r2SCAN+rVV10 predicts that Cs3Pt2Ge2I [Cmcm] has an E_f of -0.72 eV atom⁻¹.

DFT (r2SCAN) predicts that NaZrS2 [R-3m] has an E_f of -1.74 eV atom⁻¹.

r2SCAN+SOC predicts that HfTaNbN3 [I4mm] (remark: doubtful: it includes the strain energy of another functional's geometry) has an E_f of -1.35 eV atom⁻¹.

HSE06+D3 gives Na4BiO4Cl [C2/m] an E_f of -1.54 eV atom⁻¹.

DFT (r2SCAN) predicts that GaAlP2 [P3m1] has an E_f of -0.62 eV atom⁻¹.

DFT (PBEsol) gives Na2S2O7 [P1] an E_f of -1.67 eV atom⁻¹. As measured, Na2S2O7 (P-1) has a formation enthalpy of -1925.1 kJ/mol (298 K).

DFT (r2SCAN) predicts that Ca13Ni2Sn2 [Immm] has an E_f of -0.21 eV atom⁻¹.

DFT (r2SCAN) predicts that Li2ThCl6 [P-31m] has an E_f of -2.29 eV atom⁻¹.

r2SCAN+rVV10 gives LiSi6S [R-3m] an E_f of -0.34 eV atom⁻¹.

DFT (PBE) predicts that LaIr3GeSi [P6_3/mmc] has an E_f of -0.79 eV atom⁻¹.

DFT (r2SCAN) predicts that SrMnNiP2 [P4/nmm] has an E_f of -0.93 eV atom⁻¹.

DFT (r2SCAN) predicts that hcp Re [P6_3/mmc] (no spin) has an E_f of 0.00 eV atom⁻¹.

r2SCAN+rVV10 gives PaO2Br [Cmcm] an E_f of -3.27 eV atom⁻¹.

DFT (r2SCAN) predicts that NaNiAs [P4/nmm] has an E_f of -0.43 eV atom⁻¹.

DFT (r2SCAN) gives beta-Au2CuAl an E_f of -0.26 eV atom⁻¹.

rev-vdW-DF2 gives K2ZrS3 [P21/m] an E_f of -1.59 eV atom⁻¹.

r2SCAN+rVV10 gives SrHCl [P4/nmm] an E_f of -1.88 eV atom⁻¹.

r2SCAN+rVV10 gives Gd2RuC2Br [Amm2] an E_f of -0.71 eV atom⁻¹.

r2SCAN+U gives CaMn(SeO3)2 [Pc] an E_f of -1.69 eV atom⁻¹.

DFT (PBEsol) predicts that W7Nb [Pm-3] has an E_f of 0.13 eV atom⁻¹.

DFT (r2SCAN) gives TiVC2 [P4/mmm] an E_f of -0.80 eV atom⁻¹.

optB88-vdW predicts that Sc2InN3 [P-3m1] has an E_f of -1.58 eV atom⁻¹.

DFT (r2SCAN) gives Lu2Ni12P7 [P-6] an E_f of -0.80 eV atom⁻¹.

r2SCAN+rVV10 predicts that Ac2S3 [P-3m1] has an E_f of -2.50 eV atom⁻¹.

DFT (PBEsol) predicts that Hf2ReRh [Fm-3m] has an E_f of -0.65 eV atom⁻¹.

PET-MAD-S 1.6 (machine-learned potential) predicts that Na3Li3Bi2 [P3m1] has an E_f of -0.53 eV atom⁻¹.

DFT (r2SCAN) predicts that Ba2PI [R-3m] has an E_f of -1.71 eV atom⁻¹.

DFT (PBE) gives RbKSi2H6 [R3m] an E_f of -0.10 eV atom⁻¹.

r2SCAN+rVV10 gives TlBCl4 [P-1] an E_f of -1.16 eV atom⁻¹.

DFT (r2SCAN) gives LiSr2Mg3 [P6_3/mmc] an E_f of -0.08 eV atom⁻¹.

r2SCAN+rVV10 gives KSbBr2Cl2 [P2/c] an E_f of -1.31 eV atom⁻¹.

r2SCAN+rVV10 predicts that CaPdSi [P21/c] has an E_f of -0.81 eV atom⁻¹.